First-principles data

formula	functional	remark	unrelaxed work of separation [J/m²]	spacing [Å]	work function of the contact [eV]	change of vacuum level on adding the sheet [eV]
Pt(110)–1L SnO interface	r²SCAN+rVV10	the sheet didn't stay whole	3.01	1.94	5.49	-0.827
Rh(111)–1L Sb2Te3 interface	r²SCAN+rVV10	-	2.000	2.207	5.132	-0.642